First-principles data

- Nb$_2$Se in C2/m, #12: DFT-r2SCAN interband part of Im ε(ω) at a photon energy of 0.5 eV 81, interband part of Im ε(ω) at a photon energy of 0.75 eV 52, interband part of Im ε(ω) at a photon energy of 1 eV 40, interband part of Im ε(ω) at a photon energy of 1.25 eV 33, interband part of Im ε(ω) at a photon energy of 1.5 eV 28, interband part of Im ε(ω) at a photon energy of 2 eV 21
- UOCl$_4$ in I4/m, #87: r2SCAN+rVV10 bulk elastic modulus 22 GPa
- BaRhGa in P4/nmm: r2SCAN+rVV10 5p orbital population per Ba atom (occupied states) 5.9, barium 5p band centre (filled states only, Fermi level at zero) -13.91 eV, 4d orbital population per Rh atom (occupied states) 8.5, rhodium 4d band centre (filled states only, Fermi level at zero) -2.36 eV, 4s orbital population per Ga atom (occupied states) 1.4, gallium 4s band centre (filled states only, Fermi level at zero) -6.27 eV
- TaNbC2 in R-3m: DFT-r2SCAN second-order elastic constant C$_{11}$ 611 GPa, second-order elastic constant C$_{12}$ 166 GPa, second-order elastic constant C$_{13}$ 199 GPa, second-order elastic constant C$_{33}$ 575 GPa, second-order elastic constant C$_{44}$ 256 GPa, second-order elastic constant C$_{14}$ 49.2 GPa